Within PBEsol, Hf2Rh4NiPd (Cmmm) is found to have a unit cell volume of 231.6 Å³ and a number of atoms in the cell of 16.
CsIBr6 (R-3) was studied in PET-MAD-S 1.6 (machine-learned potential), where its volume of the unit cell (hexagonal axes, 24 atoms) equals 886.4 Å³.
cubic TiCaO3 was studied in r2SCAN, where its volume of the conventional unit cell equals 57.17 Å³, its number of formula units Z equals 1 and its volume per atom equals 11.43 Å³.
Within SevenNet-0 (machine-learned potential), wurtzite GaAs (P63mc, no. 186) is found to have a volume of the conventional unit cell of 95.22 Å³, a number of atoms in the cell of 4 and a volume per atom of 23.81 Å³.
Tl8K2Se5 (C2, no. 5) was studied in r2SCAN+rVV10, where its cell volume (Z = 2) equals 934.2 Å³.
Within r2SCAN+rVV10, ScCdCsSe3 (P21/m, no. 11) is found to have a volume of the unit cell (Z = 2) of 360.0 Å³.
AlGa2NSb2 (Imm2, no. 44) was studied in r2SCAN, where its cell volume V equals 254.7 Å³ and its number of formula units Z equals 2.
Within BEEF-vdW, Zr2BaNaO6 (P4/mmm, no. 123) is found to have a volume of the conventional unit cell (Z = 1) of 149.5 Å³.
Ca3Tl5Cl12 (P-62m, no. 189) was studied in r2SCAN+rVV10, where its conventional cell volume (Z = 1) equals 564.0 Å³ and its volume per atom equals 28.20 Å³.
ordered Mg0.5Cd0.25Zn0.25Te (Pm, no. 6) was studied in r2SCAN, where its unit cell volume equals 262.5 Å³, its number of atoms in the cell equals 8 and its volume per atom equals 32.82 Å³.
Hg4Cd2Se3S3 (P1, no. 1) was studied in HISS+SOC, where its cell volume equals 321.2 Å³ and its number of atoms in the cell equals 12.
ordered In1.5Al0.5O3 (R3, no. 146) was studied in PBEsol, where its unit-cell volume (hexagonal axes) equals 346.3 Å³ and its number of atoms in the cell equals 30.